Simulation summary

According to r²SCAN, triclinic Co2Pd3O9 (P-1, #2) has a computed Eg^dir of 0.53 eV. At the HSE06+SOC level, CB electrons in orthorhombic CsCp (Pnma, #62) shows a thermoelectric power at 600 K and a carrier density of 1e+18 cm⁻³ of -686 μV K⁻¹, a thermoelectric power at 600 K and a carrier density of 1e+19 cm⁻³ of -488 μV K⁻¹, a thermoelectric power at 600 K and a carrier density of 1e+20 cm⁻³ of -293 μV K⁻¹ and a thermoelectric power at 600 K and a carrier density of 1e+21 cm⁻³ of -118 μV K⁻¹. At the r2SCAN+rVV10 level, Sc7InSn4Se16 (R3m) shows a formation energy per atom of -1.34 eV per atom. At the r²SCAN level, tetragonal lithium zinc thiophosphate (I-4, #82) shows a second-order elastic constant C16 of -3.6 GPa. According to r²SCAN, orthorhombic Zr2Zn2Sn (Cmmm, #65) has a mean net atomic charge of Zr from Bader analysis of 1.16 e, a mean net atomic charge of Zn from Bader analysis of -0.70 e and a mean net atomic charge of Sn from Bader analysis of -0.93 e. According to r2SCAN+rVV10, monoclinic TlHCl4 (C2/c, #15) has an EFG tensor eigenvalue Vzz for Tl of -7.16 ×10²¹ V/m², a thallium electric field gradient (EFG) asymmetry parameter of 0.06, an EFG tensor eigenvalue Vzz for H of 0.54 ×10²¹ V/m², a hydrogen electric field gradient (EFG) asymmetry parameter of 0.03, an absolute value of eQV_zz/h at the hydrogen nucleus of 0.037 MHz and a highest NQR transition frequency for H of 0.028 MHz. According to HSE, CaTiMo(PO4)3 (R3c) has a computed E_gap of 1.45 eV. At the HSE06+SOC level, InSb/MgSe0.0625Te0.9375 on InSb(110) shows a valence band offset (InSb relative to MgSe0.0625Te0.9375) of 1.501 eV, a computed energy gap of InSb of 0.077 eV and a computed energy gap of MgSe0.0625Te0.9375 of 2.753 eV. At the r2SCAN+rVV10 level, hafnium strontium lanthanum barium oxide glass (Sr/(Hf+Sr+La+Ba) = 0.22, La/(Hf+Sr+La+Ba) = 0.2, Ba/(Hf+Sr+La+Ba) = 0.1) (remark: a learned potential made the glass; this method failed its lab check; its conductivities tend to be low) shows a κAF(100 K) of 0.382 W/m-K, a κAF(150 K) of 0.496 W/m-K, a κAF(200 K) of 0.575 W/m-K, a κAF(250 K) of 0.630 W/m-K, a κAF(400 K) of 0.713 W/m-K and a κAF(500 K) of 0.737 W/m-K. According to r2SCAN+U, triclinic Ca3Fe2Re2O12 (P1, #1) has a VB1–VB2 splitting in the spin channel of the VBM of 0.06 eV. According to r²SCAN, NbVGaC (P-6m2) has an EFG tensor eigenvalue Vzz for Nb of 4.72 ×10²¹ V/m², a niobium electric field gradient (EFG) asymmetry parameter of 0.01, an absolute value of eQV_zz/h at the niobium nucleus of 36.5 MHz, a highest NQR transition frequency for Nb of 6.08 MHz, an EFG tensor eigenvalue Vzz for V of 0.70 ×10²¹ V/m² and a vanadium electric field gradient (EFG) asymmetry parameter of 0.02. At the r2SCAN+U level, monoclinic lithium manganese hydroxysulfate (P21/c, #14) shows a constant-volume specific heat capacity at 298 K of 0.810 kJ/(kg K). According to optB88-vdW, PNO2Cl6 (C2/m) has a lowest zone-center optical phonon frequency (negative if imaginary) of -484.4 cm-1. According to HISS, a neutral Ga-on-Sc antisite defect in cubic Sc6Ga2O (Fm-3m, #225) (36-atom supercell) has an electronic density of states near the Fermi level (within about 0.4 eV) of 0.746 states/eV per atom. At the r2SCAN+SOC level, rhombohedral yttrium orthoborate (R-3c, #167) shows a r2SCAN band gap with spin-orbit coupling of 5.80 eV. According to r²SCAN, monoclinic YTi3N5 (C2/m, #12) has a crystal density of 5.18 g/cm^3, a decomposition energy (negative if stable) of 35 meV/atom, a crystal binding energy relative to isolated atoms of 6.43 eV per atom and a total DOS at the Fermi energy of 0.05 per eV per atom.